Simulation summary

Compound; Method; Result
orthorhombic BaTiO3(010) covered by hexagonal PtSb(10-10); r2SCAN+rVV10; "shortest distance across 2.37 Å; interface dipole 0.571 eV"
trigonal SrZn2P2(0001) covered by hexagonal Mg(0001); r2SCAN+rVV10; "shortest distance across 2.68 Å; interface dipole -0.537 eV"
tetragonal Ba4As2O(001) covered by hexagonal Ru7B3(10-10); r2SCAN+rVV10; "shortest distance across 2.40 Å; interface dipole 2.38 eV"
Fdd2 Sr3As4(110) on Fd-3m Si(100), fit 2; r2SCAN+rVV10; "shortest distance across 2.41 Å; interface dipole -1.43 eV"
cubic Ba2MgWO6(111) covered by fcc Au(111); r2SCAN+rVV10; "shortest distance across 2.75 Å; interface dipole 1.84 eV"
tetragonal HfO2(100) covered by WC-type ZrTe(10-11); r2SCAN+rVV10; "shortest distance across 2.02 Å; interface dipole 0.92 eV"
Pm-3m LiTl(110) on Ia-3 La2O3(110); r2SCAN+rVV10; "shortest distance across 1.82 Å; interface dipole 2.25 eV"
F-43m GaAs(100) on I-42d ZnSnAs2(100), fit 3; r2SCAN+rVV10; shortest distance across 2.42 Å
cubic GaAs(100) covered by tetragonal AlInAs2(001) [zincblende (100)], lattice match 2; r2SCAN+rVV10; "shortest distance across 2.45 Å; interface dipole 0.07 eV"
chalcopyrite MgGeP2(001) covered by tetragonal AlInAs2(001) [zincblende (100)]; r2SCAN+rVV10; shortest distance across 2.38 Å
orthorhombic Au2O3(110) covered by cubic PbTiO3(110); r2SCAN+rVV10; shortest distance across 1.95 Å
tetragonal RbAgO(101) covered by orthorhombic Si2N2O(100); r2SCAN+rVV10; shortest distance across 1.58 Å